Simulation summary

crystal & symmetry & system & theory & result & lab value \\
\hline
L21 YAg$_2$In & - & - & r2SCAN & ΔH$_f$ -0.41 eV atom⁻¹ & - \\
NiTi$_3$Sn$_2$(PO$_4$)$_6$ & R3 & - & r²SCAN+U shifted to the HSE06 gap & direct-transition absorption onset at α = 1 × 10⁴ cm⁻¹ 3.93 eV; computed onset–gap separation (E$_{onset}$ − E$_{gap}$) 0.00 eV; direct-transition absorption onset at α = 10 × 10⁴ cm⁻¹ 4.15 eV; α at 589 nm (direct transitions only) 0.00 per μm; η$_{max}$ of an ideal 0.5 μm thick solar cell (direct transitions only) 0.1 % & - \\
scandium gallium chromium selenide ScGa$_2$CrSe$_6$ & Cm & - & r²SCAN+rVV10 & magnetic moment per atom 0.00 μB per atom & - \\
iron selenide & P2/c & - & r²SCAN+rVV10 & magnetic moment per atom 0.00 μB per atom & - \\
Mo-Al compound MoAl$_5$ & R$\bar{3}$c & (0001) slab, outermost layer MoAl$_2$, subsurface 3 Al and, on the other side, outermost layer 3 Al, subsurface MoAl$_2$ & r2SCAN & average surface formation energy 1.60 J/m^2; directionally averaged mean tensile surface stress f 4.1 N/m & - \\
Li8Ta2O9 & P-1 & - & r2SCAN & mean Bader charge on lithium atoms 0.90 e; mean Bader charge on tantalum atoms 2.96 e; mean Bader charge on oxygen atoms -1.45 e & - \\
Hf-Cr-Al compound Hf$_6$CrAl$_2$ & P$\bar{6}$2m & - & r2SCAN & mean Bader basin volume V$_{Bader}$ of Hf 18.7 Å³; mean Bader basin volume V$_{Bader}$ of Cr 21.0 Å³; mean Bader basin volume V$_{Bader}$ of Al 23.4 Å³ & - \\
monoclinic ZrO2 & P21/c & interstitial O & HSE06 & net spin magnetic moment m$_s$ at defect charge +2 0 μ_B; net spin magnetic moment m$_s$ at defect charge 0 0 μ_B; net spin magnetic moment m$_s$ at defect charge -2 0 μ_B & - \\
lanthanum iron germanide LaFe$_2$Ge$_2$ & I4/mmm & +1.6% [100] uniaxial strain, lateral dimensions fixed & MACE-MPA-0 (machine-learned potential) & lowest zone-centre optic mode frequency (negative when imaginary) 78.96 cm-1 & - \\
scandium monosulfide & P6$_3$/mmc & - & r2SCAN & ΔH$_f$ -2.02 eV atom⁻¹ & ScS (NaCl type, Fm-3m): formation enthalpy = -413 kJ/mol (298 K) \\
gamma-gallium & - & - & r2SCAN & number of 4s electrons per gallium atom in filled states 1.1; E$_F$-referenced center of mass of the occupied Ga 4s partial DOS -5.72 eV; number of 4p electrons per gallium atom in filled states 1.9; E$_F$-referenced center of mass of the occupied Ga 4p partial DOS -4.09 eV & - \\
NaMo$_2$O$_2$Cl$_6$ & C2/m & - & r²SCAN+U+rVV10 & mean Bader charge on sodium atoms 0.90 e; mean Bader charge on molybdenum atoms 2.27 e; mean Bader charge on oxygen atoms -1.01 e; mean Bader charge on chlorine atoms -0.57 e & - \\